Simulation summary

r2SCAN meta-GGA predicts that the SnCa3S4 (111) surface [No. 123] (outermost layer a half-occupied layer of SnS, subsurface CaS, from the bulk band edges) has a surface electron affinity of 2.8 eV. DFT (PBEsol) predicts that the (010) surface of Tl3SeF [P21/m] (4.2 Å film) has a surface electron affinity of 2.4 eV. r2SCAN meta-GGA predicts that the (001) surface of BaCaGaF7 [P2/c] (ending in 3 F over Ba, from the bulk band edges) has a surface electron affinity of 0.6 eV. HSE06 hybrid DFT gives the Co2MgS4 (110) surface [No. 227] (outermost layer MgCoS2, subsurface S, from the bulk band edges) a surface electron affinity of 3.8 eV. r²SCAN+rVV10 predicts that the (101) surface of C2H2F3KO4S [P21/c] (ending in F (out of KHSF) over C (out of COF), half a plane of F, OF (out of COF), H, C, 2 O, O, KHSF, KHS (out of KHSF) and O, from the bulk band edges) has a surface electron affinity of 1.0 eV. HSE06 hybrid DFT gives the Zn4CdMgO6 (100) surface [No. 12] (6.5 Å thick layer) a surface electron affinity of 3.9 eV. r2SCAN meta-GGA predicts that the AlAgGeO4 (110) surface [No. 82] (outermost layer O, subsurface Ge, from the bulk band edges) has a surface electron affinity of 5.3 eV. HSE06 hybrid DFT gives the NbCuO3 (010) surface [No. 14] (outermost layer 2 O, subsurface O, from the bulk band edges) a surface electron affinity of 4.5 eV. rVV10 gives a 2D slab of TlLiCl4 [No. 12] (2 monolayers) a surface electron affinity of 6.2 eV. r²SCAN+U predicts that the 2H-NiSrO3 (11-20) surface (outermost layer O, subsurface SrNiO, from the bulk band edges) has a surface electron affinity of 4.7 eV. HSE06 hybrid DFT gives the BiO2 (20-1) surface [No. 15] (outermost layer a half-occupied layer of Bi, subsurface 2 O, from the bulk band edges) a surface electron affinity of 4.2 eV. r2SCAN meta-GGA predicts that the AlZnAg2F7 (011) surface [No. 74] (outermost layer F, subsurface F and 2 F, from the bulk band edges) has a surface electron affinity of 5.6 eV. HSE06 hybrid DFT gives the RuSrF6 (10-1) surface [No. 2] (outermost layer F, subsurface F and F, from the bulk band edges) a surface electron affinity of 5.8 eV. HSE06 hybrid DFT gives the CrTlO3 (121) surface [No. 62] (outermost layer O, subsurface 2 O, from the bulk band edges) a surface electron affinity of 5.3 eV. r²SCAN+D3(BJ)-ATM predicts that the PtK2Sb2 (100) surface [No. 63] (13.8 Å thick layer) has a surface electron affinity of 2.4 eV. HSE06 hybrid DFT predicts that the high-BaSi2O5 (10-1) surface (outermost layer O (out of SiO), subsurface Ba, a half-occupied layer of O, Si (out of SiO) and O, from the bulk band edges) has a surface electron affinity of 0.0 eV.